r2SCAN meta-GGA run on Cr₂V₂C₃ [Cmcm] (remark: the magnetic order is undecided) finished: net magnetic moment = 0.00 μB per formula unit
HSE06 hybrid DFT run on delafossite-type TaCuN₂ finished: net magnetic moment = 0.00 μB per formula unit
MS2 run on Ge2Mn2O5 [P-3m1] (remark: another spin order may be lower) finished: net magnetic moment = 5.70 μB per formula unit
r2SCAN meta-GGA run on Li₂PO₂N [Cmc2₁] finished: net magnetic moment = 0.00 μB per formula unit
DFT (PBE) run on Zn₃Sm [R3̄m] (remark: 4f moments left out) finished: net magnetic moment = 0.00 μB per formula unit
r2SCAN meta-GGA run on Ti4SiC2 [Cmcm] finished: net magnetic moment = 0.00 μB per formula unit
r2SCAN+rVV10 run on Zr₆MnCsI₁₄ [Cmce] finished: net magnetic moment = 0.00 μB per formula unit
DFT (PBE) run on La4PtO5 [P-3m1] finished: net magnetic moment = 0.00 μB per formula unit